First-principles data

DFT (r2SCAN) run on anti-bixbyite magnesium phosphide finished: mean linear thermal expansion at 300 K = 9.5 ppm/K, mean linear thermal expansion from 300 to 1000 K = 10.6 ppm/K, fully quasi harmonic thermal expansion at 300 K = 9.8 ppm/K, mean Gruneisen parameter at 300 K = 1.02, thermal pressure at 300 K = 1.7 MPa/K, zero point swelling = 0.69 % of volume
DFT (r2SCAN) run on bixbyite indium sesquioxide (Ia-3) finished: mean linear thermal expansion at 300 K = 6.6 ppm/K, mean linear thermal expansion from 300 to 1000 K = 7.8 ppm/K, fully quasi harmonic thermal expansion at 300 K = 6.7 ppm/K, mean Gruneisen parameter at 300 K = 1.29, thermal pressure at 300 K = 3.2 MPa/K, zero point swelling = 0.66 % of volume; vs expt.: linear thermal expansion coefficient 6.7 10⁻⁶/K (bixbyite)